First-principles data

Pt₃MnCa₂ (space group No. 166) by DFT-r2SCAN → nearest-neighbour bond length d(Mn–Pt) 2.63 Å, nearest-neighbour bond length d(Ca–Pt) 3.06 Å
SnBiKS₃ (space group No. 11) by r²SCAN+rVV10 → nearest-neighbour bond length d(Sn–S) 2.62 Å, nearest-neighbour bond length d(Bi–S) 2.80 Å, nearest-neighbour bond length d(K–S) 3.16 Å
Rb₂LiNdB₂O₆ (space group No. 57) by DFT-r2SCAN → nearest-neighbour bond length d(B–O) 1.37 Å, nearest-neighbour bond length d(Li–O) 1.85 Å, nearest-neighbour bond length d(Nd–O) 2.39 Å, nearest-neighbour bond length d(Rb–O) 2.84 Å
Au₃AgPd₂ (space group No. 123) by DFT-r2SCAN → nearest-neighbour bond length d(Pd–Au) 2.82 Å, first-neighbor distance r(Ag–Ag) 2.88 Å
Ga₆InY₁₂ (space group No. 204) by DFT-r2SCAN → first-neighbor distance r(Ga–Ga) 2.44 Å, nearest-neighbour bond length d(Y–Ga) 2.81 Å, nearest-neighbour bond length d(Y–In) 3.56 Å
ZrHf₂C₃ (space group No. 164) by DFT-r2SCAN → nearest-neighbour bond length d(Hf–C) 2.32 Å, nearest-neighbour bond length d(Zr–C) 2.35 Å
YbPdIn2 (space group Cmcm) by DFT-r2SCAN → nearest-neighbour bond length d(Pd–In) 2.76 Å, nearest-neighbour bond length d(Yb–Pd) 2.94 Å
NpYNa₂O₆ (space group No. 14) by DFT-r2SCAN → nearest-neighbour bond length d(Np–O) 2.01 Å, nearest-neighbour bond length d(Y–O) 2.24 Å, nearest-neighbour bond length d(Na–O) 2.37 Å
VNpNa₂O₆ (space group No. 12) by DFT-r2SCAN → nearest-neighbour bond length d(V–O) 1.82 Å, nearest-neighbour bond length d(Np–O) 2.00 Å, nearest-neighbour bond length d(Na–O) 2.36 Å
InCu₄Ge (space group No. 216) by DFT-r2SCAN → first-neighbor distance r(Cu–Cu) 2.47 Å, nearest-neighbour bond length d(Cu–Ge) 2.90 Å, nearest-neighbour bond length d(Cu–In) 2.90 Å
Sr4FeSnO8 (space group P4/mmm) by r²SCAN+U → nearest-neighbour bond length d(Fe–O) 1.91 Å, nearest-neighbour bond length d(Sn–O) 1.99 Å, nearest-neighbour bond length d(Sr–O) 2.44 Å
Au₂BaF₁₂ (space group No. 115) by r²SCAN+rVV10 → nearest-neighbour bond length d(Au–F) 1.89 Å, nearest-neighbour bond length d(Ba–F) 2.78 Å
CoMo₂B₂ (space group No. 71) by DFT-r2SCAN → first-neighbor distance r(B–B) 1.87 Å, nearest-neighbour bond length d(Co–B) 2.07 Å, nearest-neighbour bond length d(Mo–B) 2.32 Å
C₁₂H₃₆GaI₃O₆S₆ (space group No. 148) by r²SCAN+rVV10 → nearest-neighbour bond length d(H–C) 1.09 Å, nearest-neighbour bond length d(O–S) 1.55 Å, nearest-neighbour bond length d(Ga–O) 1.98 Å, nearest-neighbour bond length d(H–I) 2.81 Å
AuNa₂Sb₂ (space group No. 12) by r²SCAN+rVV10 → nearest-neighbour bond length d(Au–Sb) 2.71 Å, nearest-neighbour bond length d(Na–Sb) 3.20 Å
In₂CuAsSe₂ (space group No. 119) by r²SCAN+rVV10 → nearest-neighbour bond length d(Cu–Se) 2.42 Å, nearest-neighbour bond length d(In–As) 2.61 Å
Na2CdUSe4 (space group P2/m) by r²SCAN+rVV10 → nearest-neighbour bond length d(U–Se) 2.81 Å, nearest-neighbour bond length d(Cd–Se) 2.84 Å, nearest-neighbour bond length d(Na–Se) 2.93 Å
Sn₆As₅ (space group No. 12) by r²SCAN+rVV10 → nearest-neighbour bond length d(Sn–As) 2.77 Å
Ba2Cu2CoO2S2 (space group I4/mmm) by DFT-r2SCAN → nearest-neighbour bond length d(Co–O) 2.00 Å, nearest-neighbour bond length d(Cu–S) 2.41 Å, nearest-neighbour bond length d(Ba–O) 2.74 Å
ReKRbBr₆ (space group No. 163) by r²SCAN+rVV10 → nearest-neighbour bond length d(Re–Br) 2.52 Å, nearest-neighbour bond length d(K–Br) 3.29 Å, nearest-neighbour bond length d(Rb–Br) 3.40 Å
Dy2Pt9Ge3 (space group C2/c) by DFT-r2SCAN → nearest-neighbour bond length d(Pt–Ge) 2.45 Å, nearest-neighbour bond length d(Dy–Pt) 2.93 Å
Fr4AlSbCl12 (space group P4/mmm) by r²SCAN+rVV10 → nearest-neighbour bond length d(Al–Cl) 2.35 Å, nearest-neighbour bond length d(Sb–Cl) 2.40 Å, nearest-neighbour bond length d(Fr–Cl) 3.52 Å
V6GaGe (space group Pm-3) by DFT-r2SCAN → first-neighbor distance r(V–V) 2.37 Å, nearest-neighbour bond length d(V–Ge) 2.66 Å, nearest-neighbour bond length d(V–Ga) 2.67 Å
TlFe2AuCl8 (space group P-1) by r²SCAN+U+rVV10 → nearest-neighbour bond length d(Fe–Cl) 2.18 Å, nearest-neighbour bond length d(Au–Cl) 2.29 Å, nearest-neighbour bond length d(Tl–Cl) 3.27 Å
MoLi₂RbBr₈ (space group No. 2) by r²SCAN+U+rVV10 → nearest-neighbour bond length d(Li–Br) 2.48 Å, nearest-neighbour bond length d(Mo–Br) 2.48 Å, nearest-neighbour bond length d(Rb–Br) 3.44 Å
phase II PCl₅ by r²SCAN+rVV10 → nearest-neighbour bond length d(P–Cl) 1.95 Å
Rb₂NpP₂O₈ (space group No. 147) by r²SCAN+U → nearest-neighbour bond length d(P–O) 1.51 Å, nearest-neighbour bond length d(Np–O) 2.25 Å, nearest-neighbour bond length d(Rb–O) 2.80 Å
SrPdGa (space group P21/c) by DFT-r2SCAN → nearest-neighbour bond length d(Pd–Ga) 2.48 Å, nearest-neighbour bond length d(Sr–Pd) 3.10 Å
AuAc₄I₅ (space group No. 12) by r²SCAN+rVV10 → nearest-neighbour bond length d(Au–Ac) 3.07 Å, nearest-neighbour bond length d(Ac–I) 3.40 Å
ZnTi₆Ge₃ (space group No. 63) by DFT-r2SCAN → nearest-neighbour bond length d(Zn–Ge) 2.46 Å, first-neighbor distance r(Ge–Ge) 2.55 Å, nearest-neighbour bond length d(Ti–Ge) 2.57 Å, nearest-neighbour bond length d(Ti–Zn) 2.58 Å
BiK₄F (space group No. 63) by r²SCAN+rVV10 → nearest-neighbour bond length d(K–F) 2.55 Å, nearest-neighbour bond length d(K–Bi) 3.64 Å
CuNd₂Ge₂O₈ (space group No. 8) by DFT-r2SCAN → nearest-neighbour bond length d(Ge–O) 1.75 Å, nearest-neighbour bond length d(Cu–O) 1.87 Å, nearest-neighbour bond length d(Nd–O) 2.33 Å